Simulation summary

AM05 gives SrAu2Al3 [P6/mmm] a cell volume V (Z = 1) of 117.7 Å³ and a volume per atom of 19.61 Å³.

HISS predicts that La4 Tl3 [R-3, #148] has a cell volume V (hexagonal axes) of 1365 Å³, a number of formula units Z of 6 and a volume per atom of 32.50 Å³.

r2SCAN gives Cu1 Ga3 O6 [Pna21, #33] a cell volume V (40 atoms) of 403.2 Å³.

r2SCAN+D3 gives YNiAl2 [Cmcm] a cell volume V (Z = 4) of 278.9 Å³.

r2SCAN gives Ba2 H4 Pt1 [I4/mmm, #139] a cell volume V (14 atoms) of 262.2 Å³.

HSE06 predicts that Al2 Se6 Zn3 [R3, #146] has a cell volume V (hexagonal axes, Z = 3) of 799.1 Å³.

LAK gives Ca2 H4 Pt1 [I4/mmm, #139] a cell volume V (Z = 2) of 176.8 Å³.

PET-OMat-S (machine-learned potential) predicts that Ni4Cu3In7 [P3m1] has a cell volume V (14 atoms) of 281.5 Å³.

PET-MAD-S 1.6 (machine-learned potential) predicts that Ge3 Se4 Sn1 [C2/m, #12] has a cell volume V of 380.7 Å³, a number of formula units Z of 2 and a volume per atom of 23.79 Å³.

r2SCAN gives Rb3KAu2Sb2 [Pm] a cell volume V of 295.8 Å³ and a number of atoms in the cell of 8.

r2SCAN predicts that MnSiB [Pnma] has a cell volume V (12 atoms) of 113.9 Å³.

r2SCAN predicts that YLu5WO12 [P1] has a cell volume V of 245.0 Å³, a number of atoms in the cell of 19 and a volume per atom of 12.89 Å³.

rVV10 gives CS2 [C2/c] a cell volume V (12 atoms) of 305.2 Å³.

PET-OMAD-S (machine-learned potential) gives Bi4S3Se3 [Pmc21] a cell volume V of 514.4 Å³, a number of atoms in the cell of 20 and a volume per atom of 25.72 Å³.

r2SCAN+rVV10 gives Ho1 K2 Nd1 Te4 [P2/m, #10] a cell volume V of 285.6 Å³ and a number of atoms in the cell of 8.

PBEsol gives Mg2Cd3Te5 [R3m] a cell volume V (hexagonal axes) of 1015 Å³ and a number of atoms in the cell of 30.

r2SCAN predicts that Ta1 V1 [P-3m1, #164] has a cell volume V (4 atoms) of 64.72 Å³.

RPBE gives GeZn2O3 [Cm] a cell volume V of 329.9 Å³ and a number of atoms in the cell of 24.

r2SCAN gives Hf4 N14 Zr9 [P-3m1, #164] a cell volume V of 325.9 Å³ and a number of formula units Z of 1.

PBE predicts that B20 NiSi [P213, #198] has a cell volume V (8 atoms) of 92.28 Å³ and a volume per atom of 11.53 Å³.

PET-OMAD-S (machine-learned potential) predicts that Hf3 N4 Y1 [P63/mmc, #194] has a cell volume V (16 atoms) of 191.3 Å³.

PET-OMat-S+D3(BJ) (machine-learned potential) predicts that Al4 As4 In1 P1 [R3m, #160] has a cell volume V (hexagonal axes, 30 atoms) of 698.4 Å³.

HSE06 gives MgZnSe2 [Pmn21] a cell volume V of 183.1 Å³, a number of atoms in the cell of 8 and a volume per atom of 22.89 Å³.

PET-OMat-S (machine-learned potential) gives ZrTiNbSb [I4/mmm] a cell volume V (Z = 4) of 317.5 Å³.